At the DFT-r2SCAN level, Lu2Mg3O6 (Fddd) shows a magnetic moment per formula unit of 0.00 μB. At the DFT-HSE06 level, NpAsS (P4/nmm) (remark: another spin order may be lower) shows a total spin moment of 3.84 μB/formula unit. According to r2SCAN+U+rVV10, FeVO3 (R-3) has a total magnetic moment per formula unit of 3.0 μB. According to DFT-PBE, Ni$_9$Cr$_2$Ti$_7$ (P$\bar{3}$) (remark: another spin order may be lower) has a net moment per formula unit of 4.45 μB. According to DFT (LDA), TiOBr (Pmmn) has a magnetic moment of 0.00 μB/formula unit. At the DFT-HSE06 level, RbH$_3$Cu$_2$S$_2$O$_{10}$ (C2/m) (remark: not the ground state) shows a net moment of 2.00 μB/formula unit. At the DFT-PBE level, Ta$_2$SnSe$_4$ (R3m) shows a total magnetic moment of 0.00 μB/formula unit. According to DFT-r2SCAN, CsTaF6 (R-3) has a net moment per formula unit of 0.00 μB. At the DFT-r2SCAN level, Co3CuNi4 (P2/m) (remark: another spin order may be lower) shows a total magnetization of 8.16 μB per formula unit. At the r2SCAN+rVV10 level, Ta3Si (P42/n) shows a net moment of 0.00 μB/formula unit. According to DFT-r2SCAN, Lu$_5$Si$_3$N (P6$_3$/mcm) has a total magnetization of 0.00 μB per formula unit. At the r2SCAN+rVV10 level, InCeKSe$_3$ (P2$_1$/m) shows a magnetic moment of 0.7 μB per formula unit. At the r2SCAN+rVV10 level, NbO$_4$Cl (Pc) shows a total spin moment of 0.00 μB per formula unit. According to DFT-PBE, ScNiGa (Pnma) has a net moment per formula unit of 0.00 μB. At the DFT-PBEsol level, Zn$_3$Pt$_3$BaSi$_2$ (Cmcm) shows a total magnetic moment of 0.00 μB/formula unit. According to r2SCAN+rVV10, SbAsO$_4$ (P2$_1$/m) has a total magnetization of 0.00 μB per formula unit. At the DFT-r2SCAN level, Ti3SiB5 (Cmcm) shows a magnetic moment of 0.00 μB/formula unit. According to DFT-r2SCAN, Al$_2$MgGeP$_4$ (I$\bar{4}$) has a total spin moment of 0.00 μB/formula unit. According to DFT-PBEsol, CrLuAsS (P4/nmm) has a net magnetic moment of 0.00 μB per formula unit. At the DFT-PBEsol level, Cr$_3$Ta$_3$C$_4$ (P3m1) (remark: another spin order may be lower) shows a net magnetic moment of 2.00 μB/formula unit. According to r2SCAN+rVV10, AlGa$_2$LiAs$_2$Te$_2$ (Pmc2$_1$) has a net moment per formula unit of 0.00 μB. According to DFT-r2SCAN, Hf6V2Ge (P-62m) has a magnetic moment of 3.64 μB per formula unit. According to DFT-r2SCAN, Na$_2$O$_2$ (P6$_3$/mmc) has a magnetic moment of 0.00 μB/formula unit. At the r2SCAN+D3(BJ)-ATM level, NbVAu2Al2 (C2/m) (remark: another spin order may be lower) shows a total magnetization per formula unit of 1.88 μ_B. At the DFT-r2SCAN level, Co$_2$Sc (P6$_3$/mmc) shows a magnetic moment per formula unit of 2.44 μB. At the DFT-r2SCAN level, OsNa$_2$F$_7$ (P6$_3$mc) shows a total magnetic moment of 0.00 μB per formula unit. According to DFT-PBE, PtCo (Pm$\bar{3}$m) (remark: another spin order may be lower) has a total magnetic moment of 2.32 μB per formula unit. At the r2SCAN+rVV10 level, KAg2TaS4 (I-42m) shows a net magnetic moment of 0.00 μB/formula unit. At the DFT-PBE level, SrLa4As2Te (I4/mcm) shows a magnetic moment of 1.32 μB per formula unit. At the r2SCAN+U level, CrFe$_3$O$_6$ (Cm) shows a total magnetic moment of 2.0 μB/formula unit. According to LDA+U, ZrGd$_3$O (P$\bar{4}$m2) has a net magnetic moment of 0.00 μB/formula unit. At the DFT-HSE06 level, Cr$_2$Zr$_3$C$_2$N$_3$ (I4mm) (remark: another spin order may be lower) shows a total spin moment of 5.61 μB/formula unit.